In3AlBi4 (R3m); PET-OMAD-S (machine-learned potential); volume of the conventional unit cell (hexagonal axes): 873.3 Å³; number of formula units Z: 3; volume per atom: 36.39 Å³
neptunium zirconium nitride NpZr3N6 (R-3, No. 148); DFT-r2SCAN; volume of the conventional unit cell (hexagonal axes): 805.2 Å³; number of formula units Z: 6; volume per atom: 13.42 Å³
1T-VS2 (P-3m1, No. 164); r²SCAN+rVV10; volume of the conventional unit cell: 52.77 Å³; number of formula units Z: 1
lutetium tantalum sulfide LuTaS4 (P2/m, No. 10); BEEF-vdW; volume of the conventional unit cell: 146.3 Å³; number of atoms in the cell: 6
mercury zinc sulfide Hg2Zn5S7 (R3m, No. 160); r²SCAN+rVV10; volume of the conventional unit cell (hexagonal axes): 881.0 Å³; number of formula units Z: 3
platinum nickel sulfide PtNi3S6 (R3, No. 146); DFT-PBEsol; volume of the conventional unit cell (hexagonal axes, 30 atoms): 450.8 Å³; volume per atom: 15.03 Å³
SrMg4SO4 (C2/m); DFT-r2SCAN; volume of the conventional unit cell: 259.5 Å³; number of formula units Z: 2; volume per atom: 12.97 Å³
yttrium aluminium monoclinic (Y4Al2O9); DFT-r2SCAN; volume of the conventional unit cell (Z = 4): 814.8 Å³
Pd4SbAs3 (P-6m2); DFT-PBEsol; volume of the conventional unit cell: 143.0 Å³; number of formula units Z: 1; volume per atom: 17.88 Å³
barium ruthenium tin oxide Ba2RuSnO6 (P4/mmm, No. 123); DFT-r2SCAN (remark: doubtful); volume of the conventional unit cell: 135.3 Å³; number of formula units Z: 1
lanthanum ruthenium indium carbide LaRu2In2C (P4/mmm, No. 123); r²SCAN+SOC; volume of the conventional unit cell (6 atoms): 110.1 Å³
ordered Cs1.5Rb1.5OBr (Fmmm, No. 69); SevenNet-0+D3(BJ) (machine-learned potential); volume of the conventional unit cell (40 atoms): 1429 Å³; volume per atom: 35.72 Å³
Ni-Co compound Ni3Co4 (I4/mmm, No. 139); MEAM (force field); volume of the conventional unit cell (14 atoms): 155.2 Å³
Ru4Rh (I4/m); optPBE-vdW; volume of the conventional unit cell: 139.9 Å³; number of atoms in the cell: 10
hcp Y; DFT-PBE; volume of the conventional unit cell (2 atoms): 65.86 Å³; volume per atom: 32.93 Å³
lithium nickel oxide LiNiO2 (P-1, No. 2); r²SCAN+U+rVV10; volume of the conventional unit cell: 97.92 Å³; number of formula units Z: 3
MgPb2As2 (C2/m); DFT-PBEsol; volume of the conventional unit cell (10 atoms): 258.3 Å³; volume per atom: 25.83 Å³
YBiNb2O8 (I-4); SevenNet-0 (machine-learned potential); volume of the conventional unit cell (24 atoms): 319.6 Å³; volume per atom: 13.32 Å³
Sc5AsS4 (Immm, No. 71); DFT (LDA); volume of the conventional unit cell (20 atoms): 341.2 Å³; volume per atom: 17.06 Å³
HfSTe (P21/m, No. 11); rev-vdW-DF2; volume of the conventional unit cell (Z = 2): 162.5 Å³
Mo2S3Se (P21/m, No. 11); rev-vdW-DF2; volume of the conventional unit cell: 222.6 Å³; number of formula units Z: 2; volume per atom: 18.55 Å³
Co-Ni compound CoNi2 (I4/mmm, No. 139); DFT-r2SCAN; volume of the conventional unit cell (6 atoms): 63.36 Å³; volume per atom: 10.56 Å³
cesium rubidium sulfide CsRbS2 (Imm2, No. 44); DFT (LDA); volume of the conventional unit cell: 291.2 Å³; number of formula units Z: 2; volume per atom: 36.40 Å³
lithium iron sulfide Li2FeS2 (P3m1, No. 156); DFT-r2SCAN; volume of the conventional unit cell (Z = 1): 81.30 Å³; volume per atom: 16.26 Å³